Calculated properties

- MgAgAs-type ScAuSn, n-type carriers: HSE06 with spin–orbit coupling maximum power factor per unit relaxation time (PF/τ) at room temperature 14 ×10¹⁰ W/(m K² s), maximum power factor per unit relaxation time (PF/τ) at 600 K 36 ×10¹⁰ W/(m K² s), maximum power factor per unit relaxation time (PF/τ) at 900 K 61 ×10¹⁰ W/(m K² s)
- triclinic Cu₂Au₂Se₇ (P1̄, #2): r2SCAN+rVV10 electron effective mass mn* (density of states) 1.1 m₀, conduction-band effective DOS at room temperature 3e+19 cm⁻³, E_CB2 − E_CB1 0.26 eV, effective mass of a hole (m*h) 0.87 m₀, density-of-states mass md* for holes 1.9 m₀, effective density of states in the valence band at room temperature 6.4e+19 cm⁻³